Simulation summary

DFT-r2SCAN run on orthorhombic ZrWMo (space group Imma) finished: ρ = 11.17 g/cm3, formation energy with respect to competing phases = 4 meV/atom, atomization energy per atom = 6.56 eV atom⁻¹, DOS at E_F = 0.46 per eV per atom
DFT-HSE06 run on trigonal PbSn3O8 (space group P-3m1) finished: calculated band-gap energy = 2.8 eV
DFT-PBEsol run on tetragonal Ca3Ag2Ge (space group P4/mmm) finished: bulk resistivity × MFP, c direction = 25.30 10⁻¹⁶ Ω m²
DFT-HSE06 run on orthorhombic barium manganese fluoride (space group Cmc2_1) finished: site-resolved spin magnetic moment of Mn = 4.22 μB [lab value: ordered moment 4.8 μB (for Mn, neutron diffraction)]
DFT-HSE06 run on Li4TlBiO6 (space group C2) finished: calculated minimum vertical gap between the valence and conduction bands = 2.96 eV, calculated energy gap including spin-orbit interaction = 2.78 eV, calculated lowest direct energy gap with spin–orbit effects = 2.96 eV
DFT-r2SCAN run on Sr2CaPd (space group Cmcm) finished: product of resistivity and electron mean free path along the least favourable axis = 63.7 ×10⁻¹⁶ Ω m²
DFT-r2SCAN run on Mn3Ga4 (space group C2/m) finished: nearest-neighbour bond length d(Mn–Ga) = 2.53 Å, NN Mn–Mn separation = 2.68 Å
DFT-r2SCAN run on orthorhombic Mo2GaB2 (space group Pmmn) finished: ρ = 8.50 g/cm3, formation energy with respect to competing phases = 33 meV/atom, atomization energy per atom = 5.69 eV atom⁻¹, DOS at E_F = 0.22 per eV per atom
DFT-r2SCAN run on monoclinic TlSr2NbO6 (space group P2_1/c) finished: vibrational contribution to the free energy at 50 K = 52 meV/atom, vibrational contribution to the free energy at 100 K = 50 meV/atom, vibrational contribution to the free energy at 200 K = 37 meV/atom, vibrational contribution to the free energy at 298 K = 16 meV/atom, vibrational contribution to the free energy at 600 K = -89 meV/atom, vibrational contribution to the free energy at 1000 K = -285 meV/atom
DFT-r2SCAN run on Ca3MoO6 (space group R-3) finished: bulk modulus B = 118 GPa
DFT-r2SCAN run on monoclinic Ca2Cu3Si2 (space group C2/m) finished: interband imaginary permittivity ε″ at 0.5 eV = 28, interband imaginary permittivity ε″ at 0.75 eV = 37, interband imaginary permittivity ε″ at 1 eV = 26, interband imaginary permittivity ε″ at 1.25 eV = 20, interband imaginary permittivity ε″ at 1.5 eV = 21, interband imaginary permittivity ε″ at 2 eV = 14
DFT-r2SCAN run on orthorhombic Ni5Ir2Zn (space group Fmm2) finished: enthalpy of formation = 0.0 eV atom⁻¹
r²SCAN with HSE06 band edges run on tetragonal OsGa3 (space group P4_2/mnm), H interstitial, Δμ at the growth limit of lowest defect ΔH_f finished: E_f(q = +1, E_F = E_VBM) = 0.49 eV, E_f(q = -1, E_F = E_VBM) = 2.22 eV
DFT-r2SCAN run on tetragonal ScHf2AuN (space group P4/mmm) finished: interband imaginary permittivity ε″ at 0.5 eV = 12, interband imaginary permittivity ε″ at 0.75 eV = 7.9, interband imaginary permittivity ε″ at 1 eV = 12, interband imaginary permittivity ε″ at 1.25 eV = 19, interband imaginary permittivity ε″ at 1.5 eV = 19, interband imaginary permittivity ε″ at 2 eV = 17
DFT-r2SCAN run on Cu7P12S9Cl7 (space group P63mc) finished: mean atoms-in-molecules (AIM) charge on Cu = 0.57 e, mean atoms-in-molecules (AIM) charge on P = 0.50 e, mean atoms-in-molecules (AIM) charge on S = -0.61 e, mean atoms-in-molecules (AIM) charge on Cl = -0.64 e
DFT-r2SCAN run on Ta4Nb4Rh (space group I4/mmm) finished: Re(ε) at 633 nm = -10, ε_2 at 633 nm = 26
r²SCAN+SOC run on tetragonal BaAgTeF (space group P4/nmm) finished: spin splitting of the valence band = 0.00 meV, valence-band linear Rashba/Dresselhaus spin-splitting coefficient = 0.00 eV Å, conduction-electron spin splitting = 0.00 meV, conduction-band spin-splitting coefficient α = 0.00 eV Å
DFT-PBEsol run on Pt4Ge4TeS3 (space group R3) finished: longitudinal acoustic velocity (polycrystalline average) = 4.929 km/s, isotropic aggregate V_S = 2.751 km/s, θ_D from the mean sound velocity = 349.4 K
DFT-PBEsol run on tetragonal BeCd2ZnTe4 (space group I-4) finished: m_h* (harmonic average over directions) = 0.218 m_e, G_Hill = 21.02 GPa, polycrystalline Young's modulus (Hill) = 54.98 GPa, C11 = 67.37 GPa, C12 = 39.03 GPa
HSE06+SOC run on BaMg2Si2 (space group I4/mmm) finished: intrinsic thermopower at room temperature with a scattering rate proportional to the density of states = 8 uV/K, intrinsic thermopower at 600 K with a scattering rate proportional to the density of states = 10 uV/K, intrinsic thermopower at 900 K with a scattering rate proportional to the density of states = 12 uV/K
DFT-r2SCAN run on tetragonal BaScMgPt2 (space group I-4m2) finished: elastic tensor component C11 = 106 GPa, elastic tensor component C12 = 52.6 GPa, elastic tensor component C13 = 58.4 GPa, elastic tensor component C33 = 105 GPa, elastic tensor component C44 = 23.0 GPa, elastic tensor component C66 = 40.7 GPa
r²SCAN with HSE06 band edges run on rhombohedral Sr3InRhO6 (space group R-3c), Sr-site La (remark: further charges may be stable) finished: zero-phonon line for hole capture in charge state 0 = 2.43 eV, Franck–Condon shift for hole capture at charge 0 = 1.20 eV, mean phonon energy E_ph for capture of a hole by the 0 charge state = 54 meV, lower bound on the Huang–Rhys factor S for hole capture in charge state 0 = 22.5, classical hole capture barrier (q = 0) = 0.31 eV, peak photon energy emitted if hole capture by the 0 charge state is radiative = 1.22 eV
DFT-r2SCAN run on orthorhombic HoNiC2 (space group Amm2) finished: ⟨V_Bader⟩(Ho) = 14.1 Å^3, ⟨V_Bader⟩(Ni) = 12.2 Å^3, ⟨V_Bader⟩(C) = 10.6 Å^3
HSE06+SOC run on monoclinic AgBiSnS3 (space group P2_1/m) finished: electrical conductivity per relaxation time σ/τ of the undoped material at 600 K = 6.6e-05 ×10¹⁸ per Ω m s, electrical conductivity per relaxation time σ/τ of the undoped material at 900 K = 0.0063 ×10¹⁸ per Ω m s
DFT-r2SCAN run on rhombohedral Ti2Rh3In2 (space group R-3m) finished: interband imaginary permittivity ε″ at 3 eV = 24, interband imaginary permittivity ε″ at 5 eV = 9.2
r²SCAN+rVV10 run on ZrNCl monolayer contacted by 1T-TaS2 finished: work of separation without relaxation = 0.240 J/m^2, out-of-plane spacing between the 2D layer and the electrode = 3.283 Å, work function Φ of the contact = 5.204 eV, vacuum level shift on adding the 2D layer = -0.022 eV
DFT-r2SCAN run on half-Heusler YPdSb finished: enthalpy of formation = -1.2 eV atom⁻¹
r²SCAN+rVV10 run on Ca8BiSb5 (space group I-4) finished: shear modulus of elasticity = 20.5 GPa, Young's modulus = 52.9 GPa, Poisson's ratio σ = 0.29, ρ = 4.47 g/cm3, B = 42.3 GPa, elastic anisotropy index Aᵁ = 0.49
r²SCAN+SOC run on monoclinic Sr2ZnBiP (space group P2_1/m) (remark: The undoped crystal's own electrons and holes change the coefficient by 10 μV/K or more up to 10¹⁸ per cm³ at 600 K and up to 10¹⁹ at 900 K, and the second set's often at heavier doping and lower temperature too. Those values hang on the gap, and on giving electrons and holes the same relaxation time. r2SCAN usually makes a gap too narrow) finished: S (undoped, 300 K) = 460 uV/K, S (undoped, 600 K) = 235 uV/K, S (undoped, 900 K) = 161 uV/K
r²SCAN+rVV10 run on monoclinic La3PtNTe (space group P2_1/m) finished: per-atom electron population of the occupied La(5d) states = 1.8, mean energy of the filled lanthanum 5d states measured from the Fermi level = -2.83 eV, per-atom electron population of the occupied La(4f) states = 0.2, mean energy of the filled lanthanum 4f states measured from the Fermi level = -2.58 eV, per-atom electron population of the occupied Pt(5d) states = 8.9, mean energy of the filled platinum 5d states measured from the Fermi level = -3.67 eV
r²SCAN+rVV10 run on rhombohedral CuRhO2(10-14)/cubic GaP(110) interface finished: minimum distance across the interface d_min = 1.65 Å
DFT-PBEsol run on trigonal HfW2C3 (space group P-3m1) finished: V/N = 11 Å3/atom